Rb2SbB3O8 (P21/c) by r2SCANh → unit cell volume 744.8 Å³, number of formula units Z 4, volume per atom 13.30 Å³
CuVO3F (P-1) by r2SCAN → cell volume V (Z = 2) 130.8 Å³
PdPt3Ga2Al2 (P21) by r2SCAN → unit cell volume (16 atoms) 234.2 Å³
Nb2NiBi (P21/m) by PBEsol → unit-cell volume 142.9 Å³, number of formula units Z 2